Calculated properties

Q: What does DD-RSH-CAM give for a missing S atom (v_S) in silver indium sulfide AgInS₂ in #166 (remark: further charges may be stable)?
A: The transition level above valence band (+2/+1) is 1.12 eV, the transition level below conduction band (+2/+1) is 0.04 eV, the transition level above valence band (+1/0) is 1.15 eV and the transition level below conduction band (+1/0) is 0.01 eV.

Q: What does r²SCAN+rVV10 with HSE06 band edges give for substitutional C on the Sb site (C_Sb) in CdSiSb₂ in #122?
A: The transition level above valence band (0/-1) is 0.01 eV and the transition level below conduction band (0/-1) is 0.93 eV.

Task: estimate the DFT-HSE06 result for F vacancy in Ag2Zn3F8 in C2/m (site 8j at 0.1 0.22 0.19).
Answer: transition level above valence band (+1/-1) 2.74 eV and transition level below conduction band (+1/-1) 0.86 eV

Task: estimate the DFT-HSE06 result for Se on the Zn site (Se_Zn) in ordered Cd₀.₇₅Zn₀.₂₅Se in #215.
Answer: transition level above valence band (+2/+1) 0.23 eV, transition level below conduction band (+2/+1) 1.47 eV, transition level above valence band (+1/0) 0.47 eV and transition level below conduction band (+1/0) 1.23 eV

Q: What does DFT-HSE06 give for a missing N atom (v_N) in ordered Ga₀.₇₅Al₀.₂₅N in #8 (Wyckoff site 2a, x = 0.44, y = 0, z = 0.77)?
A: The transition level above valence band (+3/+2) is 0.41 eV, the transition level below conduction band (+3/+2) is 3.32 eV, the transition level above valence band (+2/+1) is 0.42 eV, the transition level below conduction band (+2/+1) is 3.31 eV, the transition level above valence band (+1/0) is 3.26 eV and the transition level below conduction band (+1/0) is 0.47 eV.

Task: estimate the DFT-HSE06 result for Zn on La's site in amorphous La2Si2O7 (mean over sites) (remark: this method failed its lab check; a learned potential made the glass; the carrier often lies away from the defect).
Answer: transition level above valence band (0/-1) 1.18 eV and transition level below conduction band (0/-1) 4.66 eV

Q: What does DFT-HSE06 give for Zn vacancy in ZnTe in P63mc (site 2b at 1/3 2/3 0.12)?
A: The transition level above valence band (-1/-2) is 0.64 eV and the transition level below conduction band (-1/-2) is 1.69 eV.

Q: What does DFT-HSE06 give for H in an interstitial position (Hᵢ) in Ag₃PS₄ in #31?
A: The transition level above valence band (+1/-1) is 1.50 eV and the transition level below conduction band (+1/-1) is 0.74 eV.